r2SCAN with HSE06 band edges gives a carbon self-interstitial in orthorhombic Al4CO4 in Cmc2_1, orthorhombic an E(2+/+) - E_VBM of 1.93 eV, an E_CBM - E(2+/+) of 3.26 eV, an E(+/0) - E_VBM of 2.88 eV, an E_CBM - E(+/0) of 2.31 eV, an E(0/−) - E_VBM of 4.46 eV and an E_CBM - E(0/−) of 0.72 eV. HSE06 predicts that the complex formed by fluorine at the oxygen position and yttrium at the zirconium position in zircon-type ZrSiO4 has an E(+/0) - E_VBM of 0.02 eV and an E_CBM - E(+/0) of 6.43 eV. r2SCAN+rVV10 with HSE06 band edges gives Te vacancy in Cu2Al2Te3S in C2 (site 2a at 0 0.73 0) (remark: further charges may be stable) an E(2+/0) - E_VBM of 0.48 eV, an E_CBM - E(2+/0) of 1.58 eV, an E(0/−) - E_VBM of 1.15 eV, an E_CBM - E(0/−) of 0.91 eV, an E(−/2−) - E_VBM of 1.64 eV and an E_CBM - E(−/2−) of 0.42 eV. HSE06 predicts that Sb on O's site in La3SbO3 in C2/m (site 4i at 0.06 0 0.2) (remark: further charges may be stable) has an E(0/−) - E_VBM of 0.00 eV and an E_CBM - E(0/−) of 1.30 eV.